Calculations on MoPt6Zn (P4/mmm) with r²SCAN yield a quadrupole coupling size (Zn) of 2.79 MHz and a highest NQR line (Zn) of 0.837 MHz. With r2SCAN+U, we obtain for K3MnBrF6 (P4/mbm) a quadrupole coupling size (Br) of 1.41 MHz and a highest NQR line (Br) of 0.705 MHz. Calculations on AsLaSe (#139) with r2SCAN+rVV10 yield a quadrupole coupling size (As) of 287 MHz, a highest NQR line (As) of 144 MHz, a field gradient Vzz (Se) of -2.24 ×10²¹ V/m² and a field gradient's asymmetry (Se) of 0.00. Calculations on AlBaO5Pa (#15) with r²SCAN yield a quadrupole coupling size (Al) of 2.53 MHz, a highest NQR line (Al) of 0.685 MHz, a field gradient Vzz (Pa) of -32.6 ×10²¹ V/m² and a field gradient's asymmetry (Pa) of 0.61. With r²SCAN, we obtain for Ba2RhPdGa6 (R-3m) a quadrupole coupling size (Ga) of 35.9 MHz and a highest NQR line (Ga) of 18.7 MHz. Calculations on Cl8Cs3KMn2 (#164) with r2SCAN+U+rVV10 yield a quadrupole coupling size (Mn) of 28.5 MHz and a highest NQR line (Mn) of 8.56 MHz. Calculations on Rb2Co[B6O7(OH)6]2·4H2O (#2) with r2SCAN+U yield a quadrupole coupling size (Co) of 107 MHz and a highest NQR line (Co) of 21.3 MHz. Calculations on AcBrCN2 (#11) with r²SCAN yield a quadrupole coupling size (Br) of 53.3 MHz and a highest NQR line (Br) of 28.9 MHz. Calculations on Ga2Ru3Ti (#123) with r²SCAN yield a quadrupole coupling size (Ga) of 5.35 MHz and a highest NQR line (Ga) of 2.68 MHz. With r2SCAN+rVV10, we obtain for Au2BaBr8 (#97) a quadrupole coupling size (Br) of 445 MHz and a highest NQR line (Br) of 224 MHz. Calculations on CaBi2MnO6 (R3) with r2SCAN+U yield a quadrupole coupling size (Mn) of 4.67 MHz and a highest NQR line (Mn) of 1.40 MHz. With r²SCAN, we obtain for As2BaCoFe (#119) a quadrupole coupling size (As) of 13.0 MHz and a highest NQR line (As) of 7.34 MHz. With r²SCAN, we obtain for HNaO7P2Zn (#2) a quadrupole coupling size (Zn) of 6.40 MHz, a highest NQR line (Zn) of 1.82 MHz, a field gradient Vzz (H) of 1.49 ×10²¹ V/m², a field gradient's asymmetry (H) of 0.22, a quadrupole coupling size (H) of 0.103 MHz and a highest NQR line (H) of 0.083 MHz. Calculations on NaLiSb2S4 (C2) with r²SCAN yield a quadrupole coupling size (Li) of 0.046 MHz and a highest NQR line (Li) of 0.026 MHz. Calculations on Sc3Cu2Zn3 (P-62m) with r²SCAN yield a quadrupole coupling size (Cu) of 16.0 MHz, a highest NQR line (Cu) of 7.98 MHz, a field gradient Vzz (Zn) of 5.13 ×10²¹ V/m², a field gradient's asymmetry (Zn) of 0.68, a quadrupole coupling size (Zn) of 15.1 MHz and a highest NQR line (Zn) of 4.22 MHz. Calculations on NiScTeO6 (P42nm) with r2SCAN+U yield a quadrupole coupling size (Sc) of 15.8 MHz, a highest NQR line (Sc) of 3.38 MHz, a field gradient Vzz (Te) of 7.25 ×10²¹ V/m² and a field gradient's asymmetry (Te) of 0.71. With r²SCAN, we obtain for Cr3Fe3GeAs2 (P-62m) a quadrupole coupling size (As) of 17.3 MHz and a highest NQR line (As) of 8.67 MHz. Calculations on HfZrAuIn (P4mm) with r²SCAN yield a quadrupole coupling size (Zr) of 13.5 MHz, a highest NQR line (Zr) of 4.05 MHz, a field gradient Vzz (In) of -14.0 ×10²¹ V/m², a field gradient's asymmetry (In) of 0.00, a quadrupole coupling size (In) of 262 MHz and a highest NQR line (In) of 43.7 MHz. With r²SCAN, we obtain for SrScGa2 (P4/mmm) a quadrupole coupling size (Sc) of 18.6 MHz, a highest NQR line (Sc) of 3.98 MHz, a field gradient Vzz (Ga) of -0.28 ×10²¹ V/m², a field gradient's asymmetry (Ga) of 0.00, a quadrupole coupling size (Ga) of 1.17 MHz and a highest NQR line (Ga) of 0.583 MHz. Calculations on Br6LiPuSr (#163) with r2SCAN+U yield a quadrupole coupling size (Sr) of 1.80 MHz, a highest NQR line (Sr) of 0.299 MHz, a field gradient Vzz (Br) of -9.85 ×10²¹ V/m², a field gradient's asymmetry (Br) of 0.90, a quadrupole coupling size (Br) of 73.5 MHz and a highest NQR line (Br) of 41.4 MHz. With r²SCAN, we obtain for As2BiZr5 (#140) a quadrupole coupling size (As) of 37.7 MHz and a highest NQR line (As) of 19.6 MHz. With r²SCAN, we obtain for Ca3Ge2Zn2 (#12) a quadrupole coupling size (Ge) of 68.6 MHz and a highest NQR line (Ge) of 11.4 MHz. Calculations on Sr2Ru2Ga3 (C2/m) with r²SCAN yield a quadrupole coupling size (Ru) of 117 MHz and a highest NQR line (Ru) of 32.9 MHz. Calculations on EuPdZn (Pnma) with r²SCAN yield a quadrupole coupling size (Pd) of 103 MHz, a highest NQR line (Pd) of 29.1 MHz, a field gradient Vzz (Zn) of 2.53 ×10²¹ V/m², a field gradient's asymmetry (Zn) of 0.37, a quadrupole coupling size (Zn) of 7.47 MHz and a highest NQR line (Zn) of 2.18 MHz.